DFT results

## ZrPd2Zn3 in P4mm, No. 99
r²SCAN results
ħω_p (intraband, unscreened): 5.23 eV
minimum unscreened plasma energy over polarizations: 4.32 eV
energy of the lowest-lying plasmon: 12.58 eV
plasmonic quality factor −ε_1/ε_2 at 633 nm: 0.57
solar absorptance at zero transmittance: 34 %
T_lum (film thickness 10 nm): 37 %

## C28H30O2S2 in P-1, No. 2, pressurized to 1.5 GPa
vdW-DF2 results
electron effective mass m*: 1.41 m₀

## LaYAlSi in Amm2, No. 38
r²SCAN results
compression modulus: 66 GPa

## C12H8N4S in C2/c, No. 15
r2SCAN+rVV10 shifted to the HSE06 gap results
refractive index n (λ → ∞): 1.96
ε_inf: 3.85
refractive index at 589 nm: 2.06
long-wavelength birefringence: 0.650
birefringence at 589 nm: 0.802
Abbe coefficient: 12

## Hf3CuO in Cmcm, No. 63
r²SCAN results
electric field gradient (EFG) V_zz at copper nuclei: 5.22 ×10²¹ V/m²
η of the EFG at Cu: 0.63
magnitude of e²qQ/h at the Cu site: 27.8 MHz
highest nuclear quadrupole resonance frequency of copper: 14.8 MHz
electric field gradient (EFG) V_zz at oxygen nuclei: 1.01 ×10²¹ V/m²
η of the EFG at O: 0.70

## Ca2LaPd in Pnma
r²SCAN results
electric field gradient (EFG) V_zz at calcium nuclei: 1.28 ×10²¹ V/m²
η of the EFG at Ca: 0.44
magnitude of e²qQ/h at the Ca site: 1.26 MHz
highest nuclear quadrupole resonance frequency of calcium: 0.266 MHz
electric field gradient (EFG) V_zz at lanthanum nuclei: -3.48 ×10²¹ V/m²
η of the EFG at La: 0.40

## Sc2TlP in R-3m
r²SCAN results
formation energy: -1.0 eV/atom

## perovskite SrFeO3, ion: O, by: vacancy, directions: 1
r2SCAN+U (on a learned potential's structures, which DFT didn't relax again where its forces were small, with any size correction from that potential's own relaxations) results
O vacancy migration barrier along the lowest-energy path: 0.80 eV

## Cr(110) on Ta2O5(111) (B-type pentoxide structure)
r2SCAN+rVV10 results
remark: this method failed a lab check: a work of adhesion's change between two substrates
work of separation: 1.86 J/m^2
work of adhesion (limited to the metal's work of cohesion): 1.86 J/m^2
contact angle θ: 114 degrees

## CeAuAl in Pnma
r²SCAN results
mean atomic volume: 22 Å³/atom

## Sc5ZrCu4 in P4/mmm, No. 123
r²SCAN results
compression modulus: 87 GPa

## Sr2PCl in R-3m, No. 166, using the Ba2PCl cell parameters
GLLB-SC results
remark: doubtful
electron effective mass m*: 0.62 m₀

## BiSF in Pnma, No. 62
r2SCAN + spin-orbit coupling results
900 K thermoelectric power (TEP) without doping: -281 uV/K

## Y8Ge3PS4 in R-3m, No. 166
r²SCAN results
CIELAB lightness: 65
a* value: 2
b*: 3
C*_ab: 3

## Ba2Ca2SbAsO in I4mm, No. 107
r2SCAN+rVV10 results
remark: without LO-TO splitting
top zone-centre optical mode: 302 cm-1

## Li2Pb2CuB4O10 in C2/c, No. 15
r²SCAN results
mean atomic volume: 12 Å³/atom